First-principles data

* pyrochlore Y2Ti2O7 in Fd-3m: HSE06+D3 calculated electronic band gap 4.6 eV
* Fe3 O14 P4 in P2₁/c, No. 14: HSE calculated electronic band gap 1.5 eV
* Mo1 O12 Y6 in R3̄, No. 148: evGW0@r2SCAN calculated electronic band gap 4.6 eV
* C₃H₉Br₂IS in C2/c, No. 15: PBEsol0 calculated electronic band gap 4.1 eV
* Cs1 K1 O7 Rb2 V2 in C2/m, No. 12: HSE calculated electronic band gap 5.1 eV
* Ge3 P4 in P4̄3m, No. 215: HSE calculated electronic band gap 0.8 eV
* Co1 Cu1(101̄1) slab in R3̄m, No. 166, slab thickness = 8.5 Å: HISS calculated electronic band gap 0.0 eV
* Ca1 O8 P2 Sn1 in C2/m, No. 12: HSE calculated electronic band gap 5.5 eV
* Co1 Pd2 Sn4 in C2/m, No. 12: TASK calculated electronic band gap 0.0 eV
* elemental chlorine in C2/m, No. 12: rVV10 calculated electronic band gap 1.1 eV
* CaZn2(O2)(PO4)2 in Pbcn: HSE calculated electronic band gap 3.4 eV
* Ca2 Ir3 Rh1 Si4 in P4̄m2, No. 115: HSE calculated electronic band gap 0.0 eV
* CuW₀.₈₇₅Mo₀.₁₂₅O₄ in P1̄, No. 2, random mixed crystal: HSE calculated electronic band gap 3.4 eV
* Co1 Ge7 Y3 in Amm2, No. 38: r²SCAN calculated electronic band gap 0.0 eV
* As1 Ga1 S4 in P2₁/c, No. 14: HSE calculated electronic band gap 2.8 eV
* GaInSb (48.9% Ga) in F4̄3m, No. 216, random mixed crystal: HSE calculated electronic band gap 0.5 eV
* CsRbTl2Hg2S4 in P2, +1% biaxial strain in the (001) plane: Hartree-Fock calculated electronic band gap 7.2 eV
* gamma-molybdenum monocarbide: WC calculated electronic band gap 0.0 eV; vs experimental value: MoC (NaCl type, Fm-3m): band gap 0 eV (a metal, no gap)
* (B3P4H16)(BF4) in P1: HSE calculated electronic band gap 6.8 eV
* zinc monosulfide in P3m1, No. 156: GW (G0W0 from r2SCAN) calculated electronic band gap 3.7 eV; vs experimental value: ZnS (zincblende, F-43m): band gap 3.68 eV (300 K)
* Sn3GeO8 in P3221: HSE calculated electronic band gap 4.0 eV
* Ce1 Na3 Pa2 Se6 in C2/m, No. 12: HSE calculated electronic band gap 0.0 eV
* Al7 O48 Sb1 Ta16 in Fmmm, No. 69: HSE calculated electronic band gap 0.8 eV
* KO3At in R3c: HSE calculated electronic band gap 2.7 eV